Computed values

Sr2AgAl in P21/m | r²SCAN | unit-cell volume (Z = 2): 263.5 Å³
HfTaVC2 in R3m | GGA-PBEsol | volume of the unit cell (hexagonal axes): 183.5 Å³ | number of formula units Z: 3 | volume per atom: 12.23 Å³
YPt5As in P4/mmm | r²SCAN | volume of the unit cell: 119.1 Å³ | number of formula units Z: 1
CaSiH6 in F-43m | r2SCAN+rVV10 | volume of the unit cell: 311.7 Å³ | number of atoms in the cell: 32